Simulation summary

When orthorhombic tridymite (silica) [#20] (+1.6% uniaxial strain along [100], other dimensions held) is calculated with BKS (force field), the lowest zone-center optical phonon frequency (negative if imaginary) is 31.06 1/cm. When HfTa3O8 [P4/mmm] is calculated with SevenNet-0 (machine-learned potential), the lowest zone-center optical phonon frequency (negative if imaginary) is -138.0 1/cm. When hcp silver [#194] (-0.5% biaxial strain in the (0001) plane) is calculated with GFN1-xTB (tight binding), the lowest zone-center optical phonon frequency (negative if imaginary) is 63.45 1/cm. When ZnAl2O4 spinel [Fd-3m] (+1.6% uniaxial strain along [001]) is calculated with PBEsol, the lowest zone-center optical phonon frequency (negative if imaginary) is 185.0 1/cm, the κl,avg (300 K) is 26.70 W/(m K), the in-plane (⊥ c) lattice thermal conductivity at room temperature is 26.93 W/(m K), the lattice thermal conductivity in the c direction at room temperature is 26.22 W/(m K) and the lattice thermal conductivity (κxx + κyy + κzz)/3 at room temperature with one isotope per element is 27.40 W/(m K). In the lab, unstrained ZnAl2O4 (Fd-3m) shows a thermal conductivity of 27.3 W/(m K) (ceramic, 97.0% dense, xenon flash). We ran PBE+D3(BJ) on zinc-blende ZnTe (+1.6% biaxial strain in the (001) plane) and found that its lowest zone-center optical phonon frequency (negative if imaginary) is 190.7 1/cm. We ran PBEsol on MoNbSi [#156] and found that its lowest zone-center optical phonon frequency (negative if imaginary) is 111.5 1/cm. We ran PET-MAD-S 1.6 (machine-learned potential) on HfMoTi2N4 [I-4m2] and found that its lowest zone-center optical phonon frequency (negative if imaginary) is -209.4 1/cm. When CaMgTe₂ [#156] (+1.2% biaxial strain in the (0001) plane) is calculated with PBEsol, the lowest zone-center optical phonon frequency (negative if imaginary) is 29.80 1/cm, the average high-frequency dielectric constant is 5.006, the long-wavelength refractive index n∞ averaged over polarisation directions is 2.237 and the optical birefringence (extraordinary minus ordinary) is -0.002.